First-principles data

With DD-RSH-CAM, we obtain for Cl on the O site (Cl_O) in BaSr2GaO4F in I4/mcm, no. 140 (remark: further charges may be stable) a transition level (+/-) above Ev of 6.30 eV and a transition level (+/-) below Ec of 1.13 eV.
With r2SCAN+rVV10, we obtain for a La2O2Se(01-11)/BaSnO3(110) stack, fit 2 a work of separation W_sep of 0.922 J m-2, a d_min (film–substrate) of 2.40 angstrom and an interface dipole of 0.0233 eV.
With r2SCAN+rVV10, we obtain for Cs2EuI2Cl2 in I4/mmm an opposite-spin valence band edge below the VBM of 3.29 eV and an E_CBM(opposite spin) − E_CBM of 0.34 eV.
With r²SCAN, we obtain for YGa3O6 in R3, no. 146 an enthalpy of formation of -2.50 eV atom⁻¹.
With r²SCAN, we obtain for Zr4Si5Se in Cmcm, no. 63 an energy relative to competing phases of 12 meV per atom and an electronic density of states at the Fermi level N(EF) of 0.28 per eV per atom.
Calculations on ScMgGe in P-62m with r²SCAN yield a worst-axis ρ0λ of 56.8 ×10⁻¹⁶ Ω m² and a current spin polarisation P of 38 %.
With r²SCAN, we obtain for BaSr2Ga2Sn2 in Immm an ε2^inter(0.5 eV) of 2.9, an ε2^inter(0.75 eV) of 4.8, an ε2^inter(1 eV) of 9.4, an ε2^inter(1.25 eV) of 12, an ε2^inter(1.5 eV) of 13 and an ε2^inter(2 eV) of 15.
With r2SCAN+rVV10, we obtain for Y3In3TiSe8 in R-3m, no. 166 (remark: metallic, and in good metals electrons carry most of the heat) a Pugh ratio (K/G) of 1.39, a longitudinal elastic wave velocity (vl) of 3.72 km/s, a shear-wave speed cs of 2.25 km/s, an average sound speed v_avg of 2.49 km/s, a Debye temperature (ΘD) of 244 K and a κph,min of 0.50 W/(m K).
With r2SCAN+U+rVV10, we obtain for K2TlCu2Cl6 in C2/m, no. 12 a N_6s(EF) of Tl in states/(eV·Tl atom) of 0.069, a N_6p(EF) of Tl in states/(eV·Tl atom) of 0.018, a N_3d(EF) of Cu in states/(eV·Cu atom) of 1.51 and a N_3p(EF) of Cl in states/(eV·Cl atom) of 0.37.
With r2SCAN+U, we obtain for Rb2TlCeCl6 in P2_1/c, no. 14 an unsigned on-site spin magnetic moment (Ce, w/ SOC) of 0.98 Bohr magnetons and a total spin magnetization with SOC of 0.99 μB per formula unit.
With r²SCAN, we obtain for LiCl2 in P-1, no. 2 (remark: doubtful: it relaxed to a cell whose proportions differ from the given one's by over 8%) a volume per atom of 23.8 Å^3/atom.
With r²SCAN, we obtain for BaOs(PO4)2 in C2/m, no. 12 an electron effective mass in a direction tilted 2 degrees from the a axis of 5.0 m_e, an electron effective mass along the b axis of 12 m_e and an effective electron mass at 2° to the ab-plane normal of 27 m_e.
Calculations on Hf2Mo in I4/mmm with r²SCAN yield a CIELAB lightness L* of 72, a CIELAB a* (+ red, − green) of 3, a b* coordinate in CIELAB colour space of -3 and a C* value in CIELAB color space of 4.
Calculations on Au2InGe in Pmmn, no. 59 with r²SCAN yield an elastic constant C44 of 36.1 GPa, an elastic constant C55 of 10.1 GPa and an elastic constant C66 of 36.8 GPa.
Calculations on barium orthovanadate in R-3m, no. 166 with r²SCAN yield a main Raman peak position of 328 cm^-1, a % of total integrated Raman intensity in the dominant peak of 44, a scattering efficiency of the strongest Raman-active phonon of 300 ×10⁻⁹ per cm per sr, a summed Raman efficiency ΣS_i (all peaks) of 670 ×10⁻⁹ per cm per sr and an isotropic average of the electronic dielectric tensor of 3.68.
Calculations on TaVO4 in I4_1md, no. 109 with r2SCAN+U yield a largest atom-resolved magnetic moment of 1.54 Bohr magnetons, a saturation magnetization of 0.35 T and an energy of the lowest non-ferromagnetic order relative to the ferromagnetic state of 6 meV per magnetic atom.